Computed values

PBE predicts that Ti2CN in R-3m has a volume of the conventional unit cell (hexagonal axes, 24 atoms) of 237.4 Å³ and a volume per atom of 9.891 Å³.

LDA predicts that tetragonal Ta2Pd in I4/mcm, No. 140 has a cell volume V (12 atoms) of 199.7 Å³.

HSE06 predicts that Cu2HgSiSeS2Te in Cm has a unit cell volume of 359.6 Å³ and a number of formula units Z of 2.

PBEsol predicts that SnGeSi8C10 in Pm has a volume of the unit cell of 220.4 Å³ and a number of formula units Z of 1.

GFN1-xTB (tight binding) gives tetragonal Pd7Zn in I4/mmm, No. 139 a unit cell volume (16 atoms) of 250.3 Å³.

rVV10 predicts that trigonal VMoBr6 in P-31m, No. 162 has a volume of the unit cell of 223.8 Å³ and a number of formula units Z of 1.

r2SCAN gives tetragonal TiFeCo2 in P4/mmm, No. 123 a volume of the conventional unit cell of 99.12 Å³, a number of atoms in the cell of 8 and a volume per atom of 12.39 Å³.

PBEsol predicts that Hf2OS in P63/mmc has a volume of the unit cell (Z = 2) of 110.9 Å³.

LDA gives Al2PAs in R3m a unit cell volume (hexagonal axes) of 257.2 Å³ and a number of atoms in the cell of 12.

rVV10 predicts that monoclinic ZrSnS4 in P2/m, No. 10 has a unit cell volume of 140.9 Å³, a number of formula units Z of 1 and a volume per atom of 23.49 Å³.

r2SCAN gives triclinic Li11Nb12O36 in P1, No. 1 a cell volume V (59 atoms) of 637.8 Å³.

r2SCAN+rVV10 gives trigonal NaLiPbPt2Ir4B7N7Te12 in P3, No. 143 a unit cell volume (35 atoms) of 692.3 Å³.